Simulation summary

SrLaAu2 (P4/mmm) | DFT-r2SCAN | states at Fermi level with spin-orbit coupling: 0.75 per eV per atom
ordered W0.5Mo0.5Cr (P4/mmm) | DFT-r2SCAN | states at Fermi level with spin-orbit coupling: 0.46 per eV per atom